First-principles data

formula; space group; system; method; remark; result
YAlTeO₆; P3̄1c, No. 163; n-type carriers; HSE06 with spin–orbit coupling; -; "Seebeck coefficient at 600 K (doping 1e+18 per cm³) -521 μV/K; Seebeck coefficient at 600 K (doping 1e+19 per cm³) -326 μV/K; Seebeck coefficient at 600 K (doping 1e+20 per cm³) -160 μV/K; Seebeck coefficient at 600 K (doping 1e+21 per cm³) -91 μV/K"
Rb₃PtH₅; P4/mbm, No. 127; n-type carriers; r2SCAN with spin–orbit coupling; -; "Seebeck coefficient at 600 K (doping 1e+18 per cm³) -703 μV/K; Seebeck coefficient at 600 K (doping 1e+19 per cm³) -504 μV/K; Seebeck coefficient at 600 K (doping 1e+20 per cm³) -307 μV/K; Seebeck coefficient at 600 K (doping 1e+21 per cm³) -117 μV/K"
Na₃Ga(HPO₄)(PO₄)(OH); C2/m, No. 12; n-type carriers; HSE06 with spin–orbit coupling; -; "Seebeck coefficient at 600 K (doping 1e+18 per cm³) -492 μV/K; Seebeck coefficient at 600 K (doping 1e+19 per cm³) -297 μV/K; Seebeck coefficient at 600 K (doping 1e+20 per cm³) -123 μV/K"
MgSi₂B₁₂; Pnma, No. 62; hole transport; r2SCAN with spin–orbit coupling; -; "Seebeck coefficient at 600 K (doping 1e+18 per cm³) 700 μV/K; Seebeck coefficient at 600 K (doping 1e+19 per cm³) 501 μV/K; Seebeck coefficient at 600 K (doping 1e+20 per cm³) 303 μV/K; Seebeck coefficient at 600 K (doping 1e+21 per cm³) 110 μV/K"
BaZnTiSe4; P4/nbm; holes; r2SCAN with spin–orbit coupling; -; "Seebeck coefficient at 600 K (doping 1e+18 per cm³) 645 μV/K; Seebeck coefficient at 600 K (doping 1e+19 per cm³) 448 μV/K; Seebeck coefficient at 600 K (doping 1e+20 per cm³) 254 μV/K; Seebeck coefficient at 600 K (doping 1e+21 per cm³) 91 μV/K"
ordered Mg₀.₅Zn₀.₅Se; P4̄m2, No. 115; hole transport; HSE06 with spin–orbit coupling; -; "Seebeck coefficient at 600 K (doping 1e+18 per cm³) 645 μV/K; Seebeck coefficient at 600 K (doping 1e+19 per cm³) 448 μV/K; Seebeck coefficient at 600 K (doping 1e+20 per cm³) 256 μV/K; Seebeck coefficient at 600 K (doping 1e+21 per cm³) 107 μV/K"
ZnBe₂Se₃; Cc, No. 9; n-type carriers; r2SCAN with spin–orbit coupling; -; "Seebeck coefficient at 600 K (doping 1e+18 per cm³) -543 μV/K; Seebeck coefficient at 600 K (doping 1e+19 per cm³) -349 μV/K; Seebeck coefficient at 600 K (doping 1e+20 per cm³) -179 μV/K; Seebeck coefficient at 600 K (doping 1e+21 per cm³) -57 μV/K"
InTaO₃; C2/m, No. 12; n-type carriers; HSE06 with spin–orbit coupling; -; "Seebeck coefficient at 600 K (doping 1e+18 per cm³) -590 μV/K; Seebeck coefficient at 600 K (doping 1e+19 per cm³) -393 μV/K; Seebeck coefficient at 600 K (doping 1e+20 per cm³) -207 μV/K; Seebeck coefficient at 600 K (doping 1e+21 per cm³) -82 μV/K"
Hf₂ZrNiPd₃As₄; Pm, No. 6; n-type carriers; HSE06 with spin–orbit coupling; -; "Seebeck coefficient at 600 K (doping 1e+18 per cm³) -4 μV/K; Seebeck coefficient at 600 K (doping 1e+19 per cm³) -5 μV/K; Seebeck coefficient at 600 K (doping 1e+20 per cm³) -9 μV/K; Seebeck coefficient at 600 K (doping 1e+21 per cm³) -31 μV/K"
LaAgO3; Pbcm; electrons; r2SCAN with spin–orbit coupling; The undoped crystal's own electrons and holes change the coefficient by 10 μV/K or more up to 10¹⁸ per cm³ at 900 K, and the second set's often at heavier doping and lower temperature too. Those values hang on the gap, and on giving electrons and holes the same relaxation time. r2SCAN usually makes a gap too narrow; "Seebeck coefficient at 600 K (doping 1e+18 per cm³) -795 μV/K; Seebeck coefficient at 600 K (doping 1e+19 per cm³) -597 μV/K; Seebeck coefficient at 600 K (doping 1e+20 per cm³) -399 μV/K; Seebeck coefficient at 600 K (doping 1e+21 per cm³) -207 μV/K"
Ba₂Cu₂TeSF₂; P4mm, No. 99; hole transport; HSE06 with spin–orbit coupling; -; "Seebeck coefficient at 600 K (doping 1e+18 per cm³) 590 μV/K; Seebeck coefficient at 600 K (doping 1e+19 per cm³) 392 μV/K; Seebeck coefficient at 600 K (doping 1e+20 per cm³) 203 μV/K; Seebeck coefficient at 600 K (doping 1e+21 per cm³) 85 μV/K"
germanium telluride; Pnma, No. 62; n-type carriers; HSE06 with spin–orbit coupling; -; "Seebeck coefficient at 600 K (doping 1e+18 per cm³) -425 μV/K; Seebeck coefficient at 600 K (doping 1e+19 per cm³) -330 μV/K; Seebeck coefficient at 600 K (doping 1e+20 per cm³) -144 μV/K; Seebeck coefficient at 600 K (doping 1e+21 per cm³) -59 μV/K"